First-principles data

SCAN predicts that NaTlFe2S4 (Cm) (remark: not the ground state; doubtful: it includes the strain energy of another functional's geometry) has a ΔHf of -0.5 eV atom⁻¹.
a dielectric-dependent hybrid + SOC gives a β-Al0.75Ga1.25O3/β-AlGaO3 heterostructure, strained to β-Ga2O3 (001) a conduction band offset (β-AlGaO3 relative to β-Al0.75Ga1.25O3) of 0.261 eV, a calculated Eg(β-Al0.75Ga1.25O3) of 5.714 eV and a calculated Eg(β-AlGaO3) of 6.044 eV.
r2SCAN+rVV10 predicts that HoSI (Pmmn) has a 1D u_rms(Ho) at 298 K of 0.105 Å, a 1D u_rms(S) at 298 K of 0.107 Å and a 1D u_rms(I) at 298 K of 0.162 Å.
r2SCAN meta-GGA predicts that Cu16Zn7CrSn8Se24S8 (P1) has a bulk elastic modulus of 66 GPa.
AMSET (on r2SCAN's bands) gives TeS7 (P21) (light: 450, lifetime: 1, gap: HSE06, bands: semilocal) an electron mobility in the cell of 22.3 cm² V⁻¹ s⁻¹ and a hole mobility μp in the solar cell of 12.7 cm² V⁻¹ s⁻¹.
r2SCAN meta-GGA predicts that Cr4Rh5Ir4 (I4/m) has a PDOS(EF) of chromium 3d orbitals per eV per atom of Cr of 0.79, a PDOS(EF) of rhodium 4d orbitals per eV per atom of Rh of 0.77 and a PDOS(EF) of iridium 5d orbitals per eV per atom of Ir of 0.81.
r2SCAN meta-GGA predicts that CaAc2TcO6 (P21/c) has a Weiss temperature of -58 K.
a calculation of effective masses (r2SCAN on HSE06's structure, without spin-orbit coupling) gives schiavinatoite (NbBO4) a splitting between the top two valence bands at the VBM of 0.50 eV.
HSE06 hybrid DFT predicts that Ba2Se3S (P1) has a calculated band gap Eg of 1.7 eV.
r2SCAN with HSE06 band edges predicts that ZrPt3 deposited on AlGaN2(0001) (remark: this method failed its lab check) has a ΦBn of 2.13 eV and a ΦBp of 2.06 eV.
DD-RSH-CAM predicts that InGa4PAs4 (R3m) has a calculated smallest direct gap of 0.896 eV.
r2SCAN+DMFT at 600 K with a fixed double counting predicts that CrNb4Se8 (P63/mmc) (double counting: fixed, kelvin: 600) has a minimum of the magnetic-ion character at the VBM and at the CBM (DMFT, 0 if gapless or if the gap is set by a wide band) of 0.00 %.
r2SCAN and r2SCAN+rVV10 gives MgCdSe2 (Cm) an index of refraction (polarization at polar angle 37° from z, azimuth 180° from x) of 2.255, a refractive index for polarisation parallel to the b-axis of 2.264 and an index of refraction (polarization at polar angle 53° from z, azimuth 0° from x) of 2.283.
r2SCAN+rVV10 predicts that K2Ca2AsP (P4mm) has a n(K 3p) per atom summed over filled states of 6.0, a band center ε_3p − E_VBM of occupied K states of -14.21 eV, a n(As 4s) per atom summed over filled states of 1.8, a band center ε_4s − E_VBM of occupied As states of -8.63 eV, a n(As 4p) per atom summed over filled states of 4.9 and a band center ε_4p − E_VBM of occupied As states of -0.47 eV.
r2SCAN meta-GGA predicts that SmRhS3 (Pnma) has a density of 6.23 g/cm^3 and a signed distance to the hull of all other phases (positive above) of 17 meV atom⁻¹.
r2SCAN meta-GGA gives Hf2In3 (Fdd2) an interband imaginary permittivity ε″ at 0.5 eV of 51, an interband imaginary permittivity ε″ at 0.75 eV of 34, an interband imaginary permittivity ε″ at 1 eV of 32, an interband imaginary permittivity ε″ at 1.25 eV of 25, an interband imaginary permittivity ε″ at 1.5 eV of 29 and an interband imaginary permittivity ε″ at 2 eV of 23.
TM gives ZnSn (C2/m) a V/N of 21 Å³ per atom.
r2SCAN meta-GGA gives ZrRhZn (P-62m) a Bader volume averaged over Zr sites of 14.0 Å3, a Bader volume averaged over Rh sites of 21.2 Å3 and a Bader volume averaged over Zn sites of 14.9 Å3.
r2SCAN meta-GGA predicts that La5RuZn2 (Pbam) has a product of resistivity and electron mean free path along the least favourable axis of 39.9 ×10⁻¹⁶ Ω m².
r2SCAN meta-GGA predicts that La3Ag4Si4 (Immm) has a V/N of 22 Å³ per atom.
SCAN+rVV10 predicts that NiRe2O8 (nickel perrhenate) (P-3m1) ((0001) in-plane biaxial strain of +3%) has a net magnetic moment μ of 0.2 μB per atom.
GGA-PBEsol predicts that Hf2WTiSi4 (Pmm2) (using the Nb2WTiSi4 cell parameters) has an average DOS within approximately ±0.2 eV of the Fermi level of 0.617 states/eV per atom.
r2SCAN meta-GGA gives Co3Se8 (R-3) a stiffness coefficient c15 of 1.6 GPa.
r2SCAN meta-GGA predicts that LaPuN2I (P21/m) has a n(La 5d) per atom summed over filled states of 1.5, a band center ε_5d − E_VBM of occupied La states of -2.79 eV, a n(La 4f) per atom summed over filled states of 0.2, a band center ε_4f − E_VBM of occupied La states of -1.97 eV, a n(Pu 6d) per atom summed over filled states of 1.8 and a band center ε_6d − E_VBM of occupied Pu states of -3.09 eV.